Computed values

formula; symmetry; functional; result
NaCaPuCl6; P-31c; r2SCAN+U; "E_hull 22 meV atom⁻¹; theoretical density 3.32 g/cm3"
Li8Cu5O10; Cm; DFT-r2SCAN; "E_hull 28 meV atom⁻¹; cohesion energy 4.06 eV per atom; theoretical density 3.96 g/cm3"